First-principles data

| crystal | space group | theory | result |
|---|---|---|---|
| MnFe3Sb2P6O24 | P1, no. 1 | r2SCAN+U shifted to the HSE06 gap | refractive index at 589 nm in a direction 23° from the b axis 1.80; real part of the refractive index at 589 nm with the electric field 32° off the a axis 1.86; n at 589 nm along the indicatrix axis 24° from the crystallographic c axis 1.89 |
| SrCuCrS3 | Cmcm | r2SCAN shifted to the HSE06 gap | refractive index along the a axis at 589 nm 3.18; refractive index for 589 nm light polarised parallel to the b-axis 2.67; n (E ∥ c, λ = 589 nm) 3.12 |
| K2Li2SeS | P4mm | r2SCAN shifted to the HSE06 gap | n⊥c (λ = 589 nm) 1.99; n (E ∥ c, λ = 589 nm) 2.01 |
| VSc2MnO6 | P1, no. 1 | r2SCAN+U shifted to the HSE06 gap | refractive index at 589 nm in a direction 45° from the b axis 2.22; refractive index at 589 nm in a direction 47° from the b axis 2.38; n at 589 nm along the indicatrix axis 38° from the crystallographic c axis 2.54 |
| RbPbBr2Cl | I4/mcm | r2SCAN+rVV10 shifted to the HSE06 gap | n⊥c (λ = 589 nm) 2.11; n (E ∥ c, λ = 589 nm) 2.04 |
| ScLaTe3 | Pnma, no. 62 | r2SCAN+rVV10 shifted to the HSE06 gap | refractive index along the a axis at 589 nm 4.13; refractive index for 589 nm light polarised parallel to the b-axis 4.11; n (E ∥ c, λ = 589 nm) 3.91 |
| Cu2RbCsF8 | I-4, no. 82 | r2SCAN shifted to the HSE06 gap | n⊥c (λ = 589 nm) 1.72; n (E ∥ c, λ = 589 nm) 1.43 |
| TlCa2PuCl8 | P2/m | r2SCAN+rVV10 shifted to the HSE06 gap | n at 589 nm along the indicatrix axis 9° from the crystallographic c axis 1.71; n(589 nm) nearly ⊥ bc 1.73; refractive index for 589 nm light polarised parallel to the b-axis 1.74 |